Task: estimate the DFT-r2SCAN result for CoIr7 [Fm-3m, no. 225].
Answer: volume of the conventional unit cell (32 atoms) 446.2 Å³ and volume per atom 13.94 Å³

Q: What does TM give for ordered Ba0.25Ca0.75O [Cmmm, no. 65]?
A: The volume of the unit cell (16 atoms) is 251.5 Å³.

Q: What does DFT-PBEsol give for Rb2P5N [Fmmm, no. 69]?
A: The unit-cell volume (Z = 4) is 971.1 Å³ and the volume per atom is 30.35 Å³.

Q: What does DFT-r2SCAN give for Sc2In [P6_3/mmc, no. 194]?
A: The volume of the unit cell (6 atoms) is 138.1 Å³.

Task: estimate the DFT-HSE06 result for CaHf(PO4)2 [Pnma, no. 62].
Answer: cell volume 616.3 Å³, number of atoms in the cell 48 and volume per atom 12.84 Å³

Q: What does DFT-r2SCAN give for HfZr3O8 [P422, no. 89]?
A: The volume of the unit cell is 133.0 Å³, the number of formula units Z is 1 and the volume per atom is 11.08 Å³.

Q: What does DFT-PBE give for AgHgSI [Pmma, no. 51]?
A: The volume of the unit cell (Z = 4) is 492.6 Å³.

Q: What does DFT-PBEsol give for Sc8Ag4Ga3Sn [Pm-3m, no. 221]?
A: The cell volume (Z = 1) is 309.0 Å³ and the volume per atom is 19.31 Å³.

Task: estimate the vdW-DF result for NbMn [Pm-3m, no. 221].
Answer: unit cell volume (2 atoms) 29.75 Å³

Q: What does SevenNet-l3i5 (machine-learned potential) give for Co2MgAl [I4/mmm, no. 139]?
A: The volume of the unit cell is 98.29 Å³, the number of formula units Z is 2 and the volume per atom is 12.29 Å³.

Q: What does GFN1-xTB (tight binding) give for ordered Si0.5Sn0.5 [R-3m, no. 166]?
A: The cell volume V (hexagonal axes) is 327.4 Å³, the number of atoms in the cell is 12 and the volume per atom is 27.29 Å³.

Task: estimate the DFT-HSE06 result for ordered Mg0.5Zn0.5O [Pmc2_1, no. 26].
Answer: volume of the unit cell (8 atoms) 94.96 Å³

Q: What does rev-vdW-DF2 give for TiCl2 (titanium dichloride) [Fmm2, no. 42]?
A: The unit cell volume (Z = 4) is 231.0 Å³.

Task: estimate the revPBE0 result for SrVF6 [R-3m, no. 166].
Answer: conventional cell volume (hexagonal axes, Z = 3) 323.6 Å³ and volume per atom 13.48 Å³

Q: What does DFT-r2SCAN give for Ca5GeP2 [C2/c, no. 15]?
A: The volume of the conventional unit cell is 849.9 Å³ and the number of atoms in the cell is 32.

Q: What does r2SCAN+rVV10 give for SrMgAu2Si2 [P-3m1]?
A: The volume of the unit cell (6 atoms) is 120.4 Å³.